Ba<sub>2</sub>H<sub>2</sub>BrI (No. 99) by r²SCAN+D3(BJ) => lowest optical phonon frequency at Γ (imaginary shown as negative) 59.71 cm⁻¹, relative permittivity ε<sub>r</sub> (electronic contribution, averaged over directions) 3.922, isotropically averaged refractive index n(λ → ∞) 1.980, birefringence Δn (n<sub>e</sub> − n<sub>o</sub>) -0.013
ordered Ga<sub>0.25</sub>Al<sub>0.75</sub>As<sub>0.5</sub>P<sub>0.25</sub>Sb<sub>0.25</sub> (No. 6), +1% (001) biaxial strain, out-of-plane dimension fixed by HSE06 => lowest optical phonon frequency at Γ (imaginary shown as negative) 61.42 cm⁻¹
Pd<sub>5</sub>SnSe<sub>2</sub> (No. 139) by r²SCAN+D3(BJ) => lowest optical phonon frequency at Γ (imaginary shown as negative) 67.00 cm⁻¹
MoGa<sub>2</sub>SbO<sub>8</sub> (No. 65) by PET-OMat-S (machine-learned potential) (remark: not the ground state) => lowest optical phonon frequency at Γ (imaginary shown as negative) 108.6 cm⁻¹